r2SCAN predicts that orthorhombic Ce3 Ga1 Mg2 Pt3 (Amm2) has a volume of the conventional unit cell of 396.4 Å³ and a number of formula units Z of 2.
MACE-MPA-0 (machine-learned potential) predicts that rhombohedral Pb4 S4 Se1 Sn1 (R$\bar{3}$m) has a unit-cell volume (hexagonal axes, 30 atoms) of 821.1 Å³ and a volume per atom of 27.37 Å³.
HSE06 predicts that rhombohedral Al3 Bi1 Ga1 P3 (R3m) has a unit cell volume (hexagonal axes) of 550.3 Å³ and a number of formula units Z of 3.
PBEsol gives rhombohedral Al1 Lu3 O6 (R$\bar{3}$) a volume of the conventional unit cell (hexagonal axes, 60 atoms) of 735.6 Å³.